First-principles data

Compound, Space group, Functional, Result
BaIn4Se7, Pc, r²SCAN, E_form -0.99 eV/atom
FeMg30O32Sn, P4/mmm, r2SCAN+U, main component V_zz of the EFG tensor at Fe 9.96 ×10²¹ V/m²; asymmetry parameter of the electric field gradient at Fe 0.00; main component V_zz of the EFG tensor at Sn 0.38 ×10²¹ V/m²; asymmetry parameter of the electric field gradient at Sn 0.00